Calculated properties

hexagonal SrSmThAl6 (P6mm, hexagonal)
functional: r2SCAN
remark: 4f moments left out
net magnetic moment μ: 0.00 μB per atom

monoclinic Sr2LuTaO6 (C2/m, monoclinic)
functional: r2SCAN
net magnetic moment μ: 0.00 μB per atom

triclinic Rb2Tl8S5 (P1, triclinic)
functional: PBEsol
net magnetic moment μ: 0.00 μB per atom

KNaCu2O4 (Pmmn)
functional: r²SCAN+rVV10
net magnetic moment μ: 0.00 μB per atom

triclinic NaWB3O8 (P1, triclinic)
functional: r2SCAN
net magnetic moment μ: 0.00 μB per atom

CaThAs2S2 (Pm)
functional: PBE
net magnetic moment μ: 0.00 μB per atom

cubic LiYAl6 (Fm-3m, cubic)
functional: r2SCAN
net magnetic moment μ: 0.00 μB per atom

cubic mercuric iodide (HgI2) (I-43m, cubic)
functional: r2SCAN
net magnetic moment μ: 0.00 μB per atom

hexagonal CsNbCl3 (P63/mmc, hexagonal)
functional: r2SCAN
net magnetic moment μ: 0.00 μB per atom

cubic Rb2LiSbCl6 (Fm-3m, cubic)
functional: r²SCAN+rVV10
net magnetic moment μ: 0.00 μB per atom

hexagonal lanthanum bromide
functional: r²SCAN+rVV10
net magnetic moment μ: 0.00 μB per atom

rhombohedral Lu2ZnTiO6 (R3, rhombohedral)
functional: r2SCAN
net magnetic moment μ: 0.00 μB per atom

cubic Cs6Te2ClF (Fm-3m, cubic)
functional: r²SCAN+rVV10
net magnetic moment μ: 0.00 μB per atom

U4CN3 (Pm-3m)
functional: r2SCAN
net magnetic moment μ: 0.00 μB per atom

rhombohedral InGeS (R-3m, rhombohedral)
functional: r²SCAN+rVV10
net magnetic moment μ: 0.00 μB per atom

cubic LaMgNi4 (F-43m, cubic)
functional: r²SCAN+rVV10
net magnetic moment μ: 0.12 μB per atom

TiNb8C8 (P-31m)
functional: PBEsol
net magnetic moment μ: 0.00 μB per atom

KHf2N3 (I4/mmm)
functional: PBE
net magnetic moment μ: 0.00 μB per atom

CsCa2InBr6 (R3)
functional: r²SCAN+rVV10
net magnetic moment μ: 0.00 μB per atom

rhombohedral V2Mo5S13 (R3, rhombohedral)
functional: r2SCAN
net magnetic moment μ: 0.00 μB per atom

rhombohedral KHf3N4 (R3m, rhombohedral)
functional: r2SCAN
net magnetic moment μ: 0.00 μB per atom

Ce2Lu2O7 (P-4m2)
functional: r2SCAN
net magnetic moment μ: 0.00 μB per atom

cubic CoCuAg2 (Fm-3m, cubic)
functional: PW91
net magnetic moment μ: 0.39 μB per atom

orthorhombic barium thioaluminate (BaAl2S4) (Fddd, orthorhombic)
functional: r2SCAN
net magnetic moment μ: 0.00 μB per atom

hexagonal TlScS2 (P63/mmc, hexagonal)
functional: HSE06
net magnetic moment μ: 0.00 μB per atom

orthorhombic ZnSnN2 (Pna21)
functional: r²SCAN+rVV10
net magnetic moment μ: 0.00 μB per atom

Sr2ZnO2I2 (C2/m)
functional: r²SCAN+rVV10
net magnetic moment μ: 0.00 μB per atom

orthorhombic Gd3SbO7 (Cmcm, orthorhombic)
functional: r2SCAN
net magnetic moment μ: 0.00 μB per atom

orthorhombic aluminium oxyhydroxide (AlO(OH)) (Cmc21, orthorhombic)
functional: r²SCAN+D4
net magnetic moment μ: 0.00 μB per atom

MnReO2Cl4 (I4/m)
functional: r²SCAN+rVV10
net magnetic moment μ: 0.00 μB per atom

cubic K4AgI3 (Pm-3m, cubic)
functional: r²SCAN+rVV10
net magnetic moment μ: 0.00 μB per atom

orthorhombic germanium diiodide (GeI2) (Pnma, orthorhombic)
functional: r²SCAN+D4
net magnetic moment μ: 0.00 μB per atom